- Nb4Ag2O11(01-12) in R-3c, top layer 0.5 O (out of AgO), then half a plane of NbO, AgO0.5 (out of AgO) and O: DFT (r2SCAN) E − E_VBM of occupied surface states 0.18 eV, directionally averaged tensile surface stress 0.2 N/m
- NaGe2O6As in C2/c: DFT (r2SCAN) calculated bandgap energy 3.69 eV
- PbTlI3 in I4/mcm: DFT (PBEsol) harmonic mean of the directional hole effective masses 0.200 mₑ
- Ni2IrZn6 in P-3m1: DFT (r2SCAN) (remark: elastically unstable) elastic tensor component C11 248 GPa, elastic tensor component C12 122 GPa, elastic tensor component C13 83.9 GPa, elastic tensor component C33 249 GPa, elastic tensor component C44 21.9 GPa, elastic tensor component C14 54.2 GPa
- C16H10AgClN2O4 in Pc: r²SCAN+rVV10 shifted to the HSE06 gap refractive index (589 nm, 24° from c) 1.90, index of refraction for b-polarized light (589 nm) 1.99, index of refraction at 589 nm along a principal axis tilted 49° from a 2.26
- MgS2O7 in P-1, N on O's site, site 2i at 0.22 0.52 0.86: r²SCAN with HSE06 band edges unpaired electron count at charge 0 1, unpaired electron count at charge -1 0.00
- Pd2SnO6 in C2/m, at 600 K: r²SCAN+rVV10 frequency at 50% cumulative lattice thermal conductivity for 100 nm grains 148 cm^-1, frequency at 90% cumulative lattice thermal conductivity for 100 nm grains 254 cm^-1
- AgYSrS3 in C2/m: DFT (r2SCAN) modulus of rigidity 31.4 GPa, elastic modulus (E) 80.9 GPa, transverse contraction ratio 0.29, ρ 4.52 g/cm³, bulk modulus −V(∂P/∂V) 63.6 GPa, A^U 0.13
- Ga4Au3Ba2Sb in P-4m2: DFT (r2SCAN) Ga 4p orbital occupancy per atom 2.4, barycentre of the filled part of the Ga 4p band referenced to the Fermi energy -3.01 eV, Sb 5s orbital occupancy per atom 1.6, barycentre of the filled part of the Sb 5s band referenced to the Fermi energy -9.51 eV, Sb 5p orbital occupancy per atom 3.5, barycentre of the filled part of the Sb 5p band referenced to the Fermi energy -3.65 eV
- VSrP in P4/nmm: r²SCAN+rVV10 mean net atomic charge of Sr from Bader analysis 1.01 e, mean net atomic charge of V from Bader analysis 0.87 e, mean net atomic charge of P from Bader analysis -1.88 e
- single-layer PdSe2 contacted by AuIn2(111): r²SCAN+rVV10 (remark: the sheet didn't stay whole) unrelaxed interfacial cleavage energy 0.675 J/m^2, interlayer spacing at the contact 2.241 Å, WF of the contact 4.211 eV, vacuum level shift on adding the 2D layer 0.485 eV
- hcp Fe: DFT (r2SCAN) % change in a per 1% change in cell volume 0.34, percent change in lattice parameter c per 1% change in volume 0.33
- Pb2SiO4 in P-1, electron transport: r²SCAN + SOC Seebeck coefficient at 900 K and a carrier concentration of 1e+18 cm⁻³ -711 μV K⁻¹, Seebeck coefficient at 900 K and a carrier concentration of 1e+19 cm⁻³ -513 μV K⁻¹, Seebeck coefficient at 900 K and a carrier concentration of 1e+20 cm⁻³ -317 μV K⁻¹, Seebeck coefficient at 900 K and a carrier concentration of 1e+21 cm⁻³ -133 μV K⁻¹
- In4La3Sr in P4/mmm: DFT (r2SCAN) (remark: metallic, and in good metals electrons carry most of the heat) bulk/shear modulus ratio 2.06, longitudinal sound velocity 3.46 km s⁻¹, transverse elastic wave velocity vt 1.88 km s⁻¹, average speed of sound 2.09 km s⁻¹, ΘD 197 K, amorphous limit of the lattice thermal conductivity 0.40 W m⁻¹ K⁻¹
- Ga2InSbAs4 in Pmm2: AM05 density of states within about 0.2 eV of the Fermi energy 0.290 states/eV per atom
- BaB2Se4 in Cc: r²SCAN+rVV10 density of states effective mass for electrons 2.2 mₑ, effective conduction band density of states (300 K) 8e+19 cm⁻³, energy offset of the second conduction band from the first 0.53 eV, mh* 1.8 mₑ, hole density-of-states effective mass 1.8 mₑ, effective density of states in the valence band at 300 K 6.2e+19 cm⁻³
- MnAgP2S6 in C2: hybrid DFT (HSE06) calculated energy band gap of an isolated layer 0.47 eV
- MoNbSnO6 in P4_2nm, at T = 600 K: r²SCAN+U κ_lat 9.1 W m⁻¹ K⁻¹, lattice thermal conductivity without isotope scattering 9.2 W m⁻¹ K⁻¹, phonon thermal conductivity for a grain size of 100 nm 6.4 W m⁻¹ K⁻¹, phononic thermal diffusivity 2.9 mm²/s, isochoric heat capacity Cv 3.17 MJ/(m³ K), heat-capacity-weighted relative anharmonic linewidth (% of phonon frequency) 2.9
- CdBr in P6_3/mmc, temperature: 600, bands: hse06, carriers: holes, doping: 19: strained cells' stresses (r²SCAN+rVV10) longitudinal modulus used as AMSET input 30 GPa
- Cd4TeSe2S in I-42m: r²SCAN + SOC (remark: The undoped crystal's own electrons and holes change the coefficient by 10 μV/K or more up to 10¹⁸ per cm³ at 900 K, and the second set's often at heavier doping and lower temperature too. Those values hang on the gap, and on giving electrons and holes the same relaxation time. r2SCAN usually makes a gap too narrow. HSE06 gives these bands a gap of 1.43 eV) Seebeck coefficient S of the undoped material at 600 K -656 μV K⁻¹, Seebeck coefficient S of the undoped material at 900 K -438 μV K⁻¹
- In(101) (I4/mmm)/CuS2(100) (Pa-3) interface: r²SCAN+rVV10 W_sep 0.791 J/m^2, shortest interatomic distance across the interface 2.68 Å, contact potential difference Φ(In) − Φ(CuS2) -1.42 eV
- InRhPuO6 in P-31c: DFT (r2SCAN) hole effective mass mh* in the (001) plane 3.9 mₑ
- Dy2O3 in P-3m1, interstitial Br atom: r²SCAN, against HSE06's band edges (remark: 4f levels left out) acceptor ionisation energy (EA − EV) 1.27 eV
- SnCd2SiAs4 in I-4: r²SCAN+rVV10 bulk modulus B0 64 GPa
- SnMn2NiO6 in P1: r²SCAN+U effective hole mass at 11 degrees from the direction perpendicular to the a–c plane 1.1 mₑ, effective hole mass along a direction tilted 13° from the c axis 2.9 mₑ, hole eff. mass (22° from bc-plane normal) 4.3 mₑ
- double perovskite TaLa2LiO6: DFT (r2SCAN) bulk modulus −V(∂P/∂V) 101 GPa
- Sn3Co2Si in Pn-3m: DFT (LDA) volume per atom 17.0 Å³/atom
- AgTl5 in I4/mcm: hybrid DFT (HSE06) min. optical phonon freq. at Γ (imag. as negative) 16.54 cm^-1
- Hf2La3O4N3 in Imm2: DFT (r2SCAN) distance to the convex hull 80 meV per atom, crystal binding energy relative to isolated atoms 7.00 eV per atom, ρ 8.04 g/cm³, formation energy per atom including spin-orbit coupling -2.811 eV per atom
- CdCu2SiSe3S in Cm, F at the Se position, site at 0.64 0 0.22, multiplicity 2, Wyckoff letter a: r²SCAN with HSE06 band edges E(+/0) - E_VBM 1.59 eV, E_CBM - E(+/0) 0.08 eV
- YAlCu2O2Se2 in P4mm: MACE-MPA-0 (machine-learned potential) (remark: without LO-TO splitting) highest Γ-point phonon frequency 593 cm^-1
- AlNi2Mg in P4/mmm, +1.5% [110] uniaxial strain: DFT (PBEsol) min. optical phonon freq. at Γ (imag. as negative) 168.2 cm^-1